Computed values

compound & space group & case & theory & average volume per atom [Å^3/atom] \\
\hline
PbSn2Se3 & Immm & +1.5% biaxial strain in the (001) plane & PET-OMat-S (machine-learned potential) & 29 \\